According to DFT-HSE06, KCu3Cl6 (C2/m) has a calculated band-gap energy of 0.38 eV. According to DFT-r2SCAN, CrFeP (P-62m) has a calculated band-gap energy of 0.00 eV. According to DFT-HSE06, ordered ZnSe0.25S0.75 (P-43m) has a calculated band-gap energy of 2.95 eV. According to DFT-PBEsol, Mg2Zn3SSe4 (R3m) ((10-10) in-plane biaxial strain of +1.6%, no out-of-plane cell relaxation) has a calculated band-gap energy of 1.36 eV. Experiment gives unstrained Nb3Al (phase not stated) a band gap of 0 eV (a metal, no gap). At the DFT-r2SCAN level, Nb3Al (triniobium aluminide) (P4/mmm) (under +1.5% shear between [110] and [001]) shows a calculated band-gap energy of 0.00 eV. According to BLYP, HgGa4As4Se (R3m) has a calculated band-gap energy of 0.00 eV. According to DFT-HSE06, C19H25NO8 (P1) has a calculated band-gap energy of 4.33 eV. At the r2SCAN+U level, K2CoSi4O10 (P-1) shows a calculated band-gap energy of 3.64 eV. At the DFT-HSE06 level, Be2GeO4 (R-3) shows a calculated band-gap energy of 6.22 eV. At the r2SCAN+rVV10 level, CdNpCl6 (C2/m) shows a calculated band-gap energy of 1.73 eV. According to r2SCAN+SOC, Ba3ZnN2O (P4/mmm) has a calculated band-gap energy of 0.59 eV. At the DFT-r2SCAN level, Sc3Zr2Zn3 (Immm) shows a calculated band-gap energy of 0.00 eV. According to DFT-HSE06, Hf5Ru6Sn (Immm) has a calculated band-gap energy of 0.00 eV. According to DFT-HSE06, CsCl-type erbium monoantimonide (remark: 4f levels left out) has a calculated band-gap energy of 0.00 eV. At the DFT-HSE06 level, C12H16FeN6O2S2 (P-1) shows a calculated band-gap energy of 2.45 eV. According to DFT-HSE06, Bi3ScO6 (Ia-3) has a calculated band-gap energy of 3.25 eV.